DFT results

We ran HSE06 on Nd on Cu's site in BaCu2GeSe4 (P3121) (remark: further charges may be stable; 4f levels left out) and found that its transition level above valence band (+2/0) is 0.96 eV, its transition level below conduction band (+2/0) is 0.71 eV, its transition level above valence band (0/-2) is 1.63 eV and its transition level below conduction band (0/-2) is 0.04 eV.
We ran r2SCAN on monoclinic CdHgO2 (C2/m) and found that its hole mass (at 2° from the normal to the ab plane) is 0.99 m_e, its hole mass (along b) is 1.1 m_e and its hole mass (at 2° from a) is 2.6 m_e.
We ran r2SCAN on Ti2Pt3Si4 (Cmce) and found that its mean Bader basin volume (Ti) is 11.1 Å³, its mean Bader basin volume (Pt) is 21.4 Å³ and its mean Bader basin volume (Si) is 11.6 Å³.
When orthorhombic SrB4O7 (Pmn2_1) is calculated with r2SCAN (remark: signs depend on the cell's orientation), the piezoelectric strain coefficient (d15) is -2.2 pC/N, the piezoelectric strain coefficient (d24) is -0.6 pC/N, the piezoelectric strain coefficient (d31) is -1.9 pC/N, the piezoelectric strain coefficient (d32) is -1.4 pC/N and the piezoelectric strain coefficient (d33) is 0.4 pC/N.